First-principles data

HSEsol gives Ga<sub>2</sub>MgCaLi<sub>2</sub>N<sub>4</sub> (Pc, monoclinic) a total magnetic moment per formula unit of 0.00 μB.
DFT-r2SCAN gives Mn2Co12P7 (R-3) (remark: the magnetic order is undecided) a total magnetic moment per formula unit of 0.00 μB.
DFT-r2SCAN predicts that WMn2P12 (C2/c) has a total magnetic moment per formula unit of 0.00 μB.
DFT-r2SCAN gives LuVGe (I4/mmm) a total magnetic moment per formula unit of 0.00 μB.